Computed values

1. zinc-blende CdS [F-43m]: HSE06+D3 theoretical least direct gap 2.19 eV, theoretical band gap with spin-orbit coupling 2.17 eV, density 4.89 g/cm³, energy above competing phases -378 meV/atom [expt.: band gap 2.42 eV (sphalerite, 298 K), density 4.82 g/cm³ (cubic)]
2. CsNaVCl6 [C2]: hybrid DFT (HSE06) theoretical least direct gap 2.46 eV